Calculated properties

* TlCoFe2Br8 (thallium cobalt iron bromide) in P1, recoil-free γ-ray resonance absorption by iron-57: r2SCAN+rVV10 mean isomer shift δ (vs. α-Fe) 0.56 mm/s